{"compound": "Mo3S4Se2", "space_group": "Cm, No. 8", "method": "MACE-MPA-0+D3(BJ) (machine-learned potential)", "volume of the conventional unit cell [Å³]": 333.8, "number of atoms in the cell": 18, "volume per atom [Å³]": 18.55}
{"compound": "C12H12N2S2", "space_group": "P-1", "method": "rVV10", "volume of the conventional unit cell (28 atoms) [Å³]": 284.8}
{"compound": "SrAgP", "space_group": "P-6m2", "method": "r2SCAN", "volume of the conventional unit cell (Z = 1) [Å³]": 70.87}
{"compound": "CdGa2S4", "space_group": "P-42m", "method": "HSEsol", "volume of the conventional unit cell (7 atoms) [Å³]": 154.8}
{"compound": "Re2S4Cl5", "space_group": "P1, No. 1", "method": "r2SCAN+rVV10", "volume of the conventional unit cell [Å³]": 284.1, "number of formula units Z": 1}
{"compound": "Pb2SSe", "space_group": "P-4m2, No. 115", "method": "LAK", "volume of the conventional unit cell [Å³]": 159.0, "number of formula units Z": 1}
{"compound": "TmNi2OsBe2", "space_group": "Cmmm, No. 65", "method": "LDA", "volume of the conventional unit cell (Z = 2) [Å³]": 144.7}
{"compound": "Na2ZnGeO4", "space_group": "Pmm2", "method": "revPBE", "volume of the conventional unit cell [Å³]": 90.04, "number of atoms in the cell": 8}
{"compound": "HfSnO4", "space_group": "Pmn21", "method": "PBEsol", "volume of the conventional unit cell (12 atoms) [Å³]": 121.6}
{"compound": "Lu2Zr2Se7", "space_group": "Fd-3m, No. 227", "method": "r2SCAN", "volume of the conventional unit cell [Å³]": 2340, "number of formula units Z": 8}
{"compound": "HfGeAs2", "space_group": "P4/nmm, No. 129", "method": "r2SCAN+rVV10", "volume of the conventional unit cell [Å³]": 156.2, "number of formula units Z": 2}
{"compound": "CrPtNi3", "space_group": "C2/m, No. 12", "method": "r2SCAN", "volume of the conventional unit cell (20 atoms) [Å³]": 231.8, "volume per atom [Å³]": 11.59}
{"compound": "CoMnF6", "space_group": "R-3, No. 148", "method": "r2SCAN+U", "volume of the conventional unit cell (hexagonal axes, Z = 3) [Å³]": 284.4}
{"compound": "Sb3GaSe4Te2", "space_group": "Cm, No. 8", "method": "r2SCAN+D3(BJ)", "volume of the conventional unit cell (20 atoms) [Å³]": 559.1, "volume per atom [Å³]": 27.96}
{"compound": "AgCuAl2", "space_group": "Pmm2", "method": "r2SCAN+rVV10", "volume of the conventional unit cell [Å³]": 58.28, "number of atoms in the cell": 4, "volume per atom [Å³]": 14.57}
{"compound": "Nb3S4", "space_group": "P63/m, No. 176", "method": "r2SCAN+rVV10", "volume of the conventional unit cell [Å³]": 269.6, "number of atoms in the cell": 14}
{"compound": "V2Os", "space_group": "P-3m1, No. 164", "method": "PBEsol", "volume of the conventional unit cell [Å³]": 39.50, "number of atoms in the cell": 3}
{"compound": "CuNbS3", "space_group": "C2/m, No. 12", "method": "MACE-MPA-0 (machine-learned potential)", "volume of the conventional unit cell [Å³]": 818.0, "number of formula units Z": 8}
{"compound": "B2 TiAl", "method": "r2SCAN", "volume of the conventional unit cell (Z = 1) [Å³]": 31.91}
{"compound": "SrSn5", "space_group": "P6/mmm", "method": "r2SCAN", "volume of the conventional unit cell [Å³]": 172.3, "number of atoms in the cell": 6, "volume per atom [Å³]": 28.72}
{"compound": "MgAl2O4", "space_group": "Imma, No. 74", "method": "PET-OMAD-S (machine-learned potential)", "volume of the conventional unit cell (28 atoms) [Å³]": 262.1}
{"compound": "Ta6PtAl", "space_group": "P-4m2, No. 115", "method": "PBEsol", "volume of the conventional unit cell [Å³]": 271.5, "number of formula units Z": 2}
{"compound": "MgCd2Zn2S5", "space_group": "R3m, No. 160", "method": "WC", "volume of the conventional unit cell (hexagonal axes, 30 atoms) [Å³]": 671.4}
{"compound": "Ga4SnSb2Se", "space_group": "I-42m, No. 121", "method": "MACE-MPA-0 (machine-learned potential)", "volume of the conventional unit cell [Å³]": 462.0, "number of formula units Z": 2, "volume per atom [Å³]": 28.88}